First-principles data

With r2SCAN+U, we obtain for La4Ni3O8 [I4/mmm] a unit cell volume of 415.8 Å³, a number of atoms in the cell of 30 and a volume per atom of 13.86 Å³.
Calculations on Lu4N4Zr [C2/m] with r2SCAN meta-GGA yield a unit cell volume (18 atoms) of 261.5 Å³.
Calculations on BMg2 [P-3m1] with SCAN+rVV10 yield a unit cell volume of 94.02 Å³ and a number of formula units Z of 2.
With PET-MAD-S 1.6 (machine-learned potential), we obtain for Mo2Nb2W [C2/m] a unit cell volume of 166.7 Å³ and a number of atoms in the cell of 10.
Calculations on Ga2Yb [P6/mmm] with r2SCAN meta-GGA yield a unit cell volume (Z = 1) of 61.29 Å³.
With r2SCAN meta-GGA, we obtain for BaLa2CdS5 [I4/mcm] a unit cell volume of 924.4 Å³, a number of formula units Z of 4 and a volume per atom of 25.68 Å³.
With GGA-PBEsol, we obtain for Ir3Mg4 [R-3m] a unit cell volume (hexagonal axes) of 337.9 Å³ and a number of formula units Z of 3.
Calculations on FePdPt4Sb [P4/mmm] with r2SCAN meta-GGA yield a unit cell volume (Z = 1) of 116.3 Å³ and a volume per atom of 16.61 Å³.
With GGA-PBEsol, we obtain for Li4Os4Pb3SnV4 [P-43m] a unit cell volume of 241.8 Å³ and a number of formula units Z of 1.
Calculations on AgFePd6 [P4/mmm] with r2SCAN meta-GGA yield a unit cell volume of 119.4 Å³, a number of atoms in the cell of 8 and a volume per atom of 14.92 Å³.
With PET-MAD-S 1.6 (machine-learned potential), we obtain for Al2GaInSb4 [Cm] a unit cell volume (16 atoms) of 490.9 Å³ and a volume per atom of 30.68 Å³.
With r2SCAN meta-GGA, we obtain for Cs2SiB4O9 [C2] a unit cell volume (Z = 2) of 455.0 Å³.
Calculations on AsPSb2Si2Zn2 [P1] with GGA-PBEsol yield a unit cell volume of 187.2 Å³ and a number of formula units Z of 1.
Calculations on Hf7N9Nb2 [Fm-3m] with r2SCAN meta-GGA yield a unit cell volume (Z = 12) of 2465 Å³ and a volume per atom of 11.41 Å³.
Calculations on P2Ru2Ta [P-3m1] with optPBE-vdW yield a unit cell volume of 76.11 Å³, a number of atoms in the cell of 5 and a volume per atom of 15.22 Å³.
Calculations on CaGePtSi2 [Fmm2] with WC yield a unit cell volume of 368.2 Å³, a number of formula units Z of 4 and a volume per atom of 18.41 Å³.
With r2SCAN+rVV10, we obtain for Cl4IrNbO2 [C2/m] a unit cell volume of 328.2 Å³ and a number of formula units Z of 2.
With r2SCAN+rVV10, we obtain for Be3MgTe4 [P-4m2] a unit cell volume of 199.0 Å³, a number of atoms in the cell of 8 and a volume per atom of 24.88 Å³.
With DFT-LDA, we obtain for beryllium oxide (BeO) [I4/m] a unit cell volume (Z = 8) of 124.8 Å³.
Calculations on B2 LuMg with GGA-PBEsol yield a unit cell volume of 49.77 Å³ and a number of formula units Z of 1.
Calculations on GaAlPAs [R3m] with MACE-MPA-0 (machine-learned potential) yield a unit cell volume (hexagonal axes) of 265.1 Å³, a number of atoms in the cell of 12 and a volume per atom of 22.09 Å³.
With r2SCAN meta-GGA, we obtain for NbO4Si [P21] a unit cell volume (72 atoms) of 937.4 Å³.
Calculations on In3N2P [I-4m2] with PET-OMAD-S (machine-learned potential) yield a unit cell volume (12 atoms) of 221.1 Å³ and a volume per atom of 18.42 Å³.
With GGA-PBEsol, we obtain for Pb3HgSe4 [P4/mmm] a unit cell volume (Z = 1) of 215.9 Å³.